vdW-DF3-opt2 predicts that rock-salt RbF in Fm-3m has a volume of the unit cell (8 atoms) of 176.9 Å³. DFT (PBEsol) predicts that BiIrY in P$\bar{6}$2m has a volume of the unit cell (Z = 3) of 196.7 Å³.